Simulation summary

We ran r²SCAN+rVV10 with HSE06 band edges on KZnF$_{3}$(100) covered by Sc$_{3}$InN(100) (remark: this method failed a lab check: a barrier's change between two metals on one substrate) and found that its Schottky barrier height for electrons is 0.69 eV and its Schottky barrier height for holes is 5.69 eV.

When Zr2Cu on GaAs(001) is calculated with r²SCAN with HSE06 band edges (remark: this method failed its lab check), the Schottky barrier height for electrons is 0.43 eV and the Schottky barrier height for holes is 0.79 eV.

We ran r²SCAN+rVV10 with HSE06 band edges on Li$_{2}$ZrF$_{6}$(10$\bar{1}$0) covered by TiN(100) (remark: this method failed a lab check: a barrier's change between two metals on one substrate) and found that its Schottky barrier height for electrons is 1.10 eV and its Schottky barrier height for holes is 7.89 eV.

We ran r²SCAN with HSE06 band edges on ZnO(0001) covered by MgIn (remark: this method failed its lab check) and found that its Schottky barrier height for electrons is -1.09 eV and its Schottky barrier height for holes is 3.59 eV.

When 3C-SiC(001) covered by Sc$_{2}$Sb is calculated with r²SCAN with HSE06 band edges (remark: this method failed its lab check), the Schottky barrier height for electrons is 0.16 eV and the Schottky barrier height for holes is 2.06 eV.

When Fm-3m YB12(110) on P21/m HfSe3(001) is calculated with r²SCAN+rVV10 with HSE06 band edges (remark: this method failed a lab check: a barrier's change between two metals on one substrate), the Schottky barrier height for electrons is 0.0598 eV and the Schottky barrier height for holes is 0.767 eV.

When Fm-3m CoSi2(110) on F-43m InAs(110) is calculated with r²SCAN+rVV10 with HSE06 band edges (remark: this method failed a lab check: a barrier's change between two metals on one substrate), the Schottky barrier height for electrons is -0.28 eV and the Schottky barrier height for holes is 0.58 eV.

When CaWO$_{4}$(001) covered by LaSb(100) is calculated with r²SCAN+rVV10 with HSE06 band edges (remark: this method failed a lab check: a barrier's change between two metals on one substrate), the Schottky barrier height for electrons is 0.77 eV and the Schottky barrier height for holes is 4.81 eV.

We ran r²SCAN with HSE06 band edges on GaN(0001) covered by Au$_{3}$Cu (remark: this method failed its lab check) and found that its Schottky barrier height for electrons is 0.92 eV and its Schottky barrier height for holes is 2.23 eV.

We ran r²SCAN+rVV10 with HSE06 band edges on the interface between Re(0001) and Ca-terminated orthorhombic perovskite-structured CaSnO$_{3}$(010) and found that its Schottky barrier height for electrons is 0.37 eV.

When BeSe(100) covered by Pt$_{3}$Ge$_{2}$(101) is calculated with r²SCAN+rVV10 with HSE06 band edges (remark: this method failed a lab check: a barrier's change between two metals on one substrate), the Schottky barrier height for electrons is 2.35 eV and the Schottky barrier height for holes is 0.991 eV.

We ran r²SCAN with HSE06 band edges on N-terminated diamond(001) covered by LaS (remark: this method failed its lab check) and found that its Schottky barrier height for electrons is 3.46 eV and its Schottky barrier height for holes is 1.84 eV.

When the interface between Fe(110) and zircon-structured ScPO$_{4}$(100) is calculated with r²SCAN+rVV10 with HSE06 band edges, the Schottky barrier height for electrons is 2.12 eV.

When MgO(100) covered by Ti$_{3}$AlC$_{2}$(0001) is calculated with r²SCAN+rVV10 with HSE06 band edges (remark: this method failed a lab check: a barrier's change between two metals on one substrate), the Schottky barrier height for electrons is 2.21 eV and the Schottky barrier height for holes is 4.48 eV.

We ran r²SCAN with HSE06 band edges on 6H-SiC(000$\bar{1}$) covered by NbSi$_{2}$ (remark: this method failed its lab check) and found that its Schottky barrier height for electrons is 0.97 eV and its Schottky barrier height for holes is 1.94 eV.

We ran r²SCAN+rVV10 with HSE06 band edges on InGaAs$_{2}$(001) [zincblende (100)] covered by BaNb$_{4}$O$_{6}$(001) (remark: this method failed a lab check: a barrier's change between two metals on one substrate) and found that its Schottky barrier height for electrons is -0.19 eV and its Schottky barrier height for holes is 0.75 eV.

We ran DFT-r2SCAN on H as an interstitial at the interface of Ti(0001) on 4H-SiC(0001) (3.05×10¹⁴ per cm²) (remark: the cell has a built-in field; an idealized interface; this method failed its lab check on Si and Ge) and found that its electron SBH is 0.91 eV and its hole Schottky barrier height is 1.69 eV.

We ran r²SCAN with HSE06 band edges on GaSb(110) covered by ScSi (remark: this method failed a lab check: a barrier's change between two contacts on one III–V crystal; this method failed a lab check: a barrier's change between two nitrides or other such compounds on Si or Ge) and found that its Schottky barrier height for electrons is 0.28 eV and its Schottky barrier height for holes is 0.26 eV.

When Li$_{2}$O(111) covered by Al(111) is calculated with r²SCAN+rVV10 with HSE06 band edges (remark: this method failed a lab check: a barrier's change between two metals on one substrate), the Schottky barrier height for electrons is 2.46 eV and the Schottky barrier height for holes is 4.21 eV.

We ran r²SCAN with HSE06 band edges on Zr2Pd on AlGaAs2(001) (remark: this method failed its lab check) and found that its Schottky barrier height for electrons is 0.76 eV and its Schottky barrier height for holes is 0.98 eV.

When MgV$_{2}$O$_{6}$(001) covered by tetragonal MoO$_{2}$(100), lattice match 2 is calculated with r²SCAN+rVV10 with HSE06 band edges (remark: this method failed a lab check: a barrier's change between two metals on one substrate), the Schottky barrier height for electrons is 1.24 eV and the Schottky barrier height for holes is 2.74 eV.

When Nb$_{0.6}$Si$_{0.4}$O$_{2.3}$/GaN is calculated with r²SCAN with hybrid band edges (remark: a learned potential made the glass; this method failed a lab check: barrier for electrons), the conduction-edge offset (barrier for electrons) is 1.079 eV.

When Pm-3m SrMg(110) on P63/mmc MoS2(0001) is calculated with r²SCAN+rVV10 with HSE06 band edges (remark: this method failed a lab check: a barrier's change between two metals on one substrate), the Schottky barrier height for electrons is 0.491 eV and the Schottky barrier height for holes is 0.955 eV.

When P63/mmc C(0001) on P21/c BaO2H2(001) is calculated with r²SCAN+rVV10 with HSE06 band edges (remark: this method failed a lab check: a barrier's change between two metals on one substrate), the Schottky barrier height for electrons is 5.09 eV and the Schottky barrier height for holes is 1.39 eV.

When the interface between AgMg(110) and rhombohedral oxyfluoride-structured YOF(0001) is calculated with r²SCAN+rVV10 with HSE06 band edges, the Schottky barrier height for electrons is 1.82 eV.

We ran r²SCAN with hybrid band edges on Al$_{0.9}$Nb$_{0.1}$O$_{1.6}$/GaN (remark: a learned potential made the glass; this method failed a lab check: barrier for electrons) and found that its conduction-edge offset (barrier for electrons) is 2.437 eV.

When Fe(110) on TiO2-ended BaTiO3(001) (cubic perovskite structure) is calculated with r²SCAN+rVV10 with HSE06 band edges, the Schottky barrier height for electrons is 0.118 eV.

We ran r²SCAN with HSE06 band edges on ZnSe(001) covered by Gd$_{3}$Si$_{5}$ (remark: this method failed a lab check: a barrier's change between two contacts on one III–V crystal; this method failed a lab check: a barrier's change between two nitrides or other such compounds on Si or Ge; 4f levels left out) and found that its Schottky barrier height for electrons is 0.81 eV and its Schottky barrier height for holes is 1.49 eV.

We ran r²SCAN+rVV10 with HSE06 band edges on B$_{4}$C(010) covered by NbRu(110) (remark: this method failed a lab check: a barrier's change between two metals on one substrate) and found that its Schottky barrier height for electrons is 2.24 eV and its Schottky barrier height for holes is 1.55 eV.

When CdTe(110) covered by CrB is calculated with r²SCAN with HSE06 band edges (remark: this method failed its lab check), the Schottky barrier height for electrons is -0.11 eV and the Schottky barrier height for holes is 1.36 eV.

We ran r²SCAN+rVV10 with HSE06 band edges on P63/mmc Zr3Al3C5(0001) on I4/mmm K2HgO2(101) (remark: this method failed a lab check: a barrier's change between two metals on one substrate) and found that its Schottky barrier height for electrons is 0.188 eV and its Schottky barrier height for holes is 3.10 eV.

We ran r²SCAN+rVV10 with HSE06 band edges on MgTe(10$\bar{1}$0) covered by Ag(111) (remark: this method failed a lab check: a barrier's change between two metals on one substrate) and found that its Schottky barrier height for electrons is 1.51 eV and its Schottky barrier height for holes is 1.60 eV.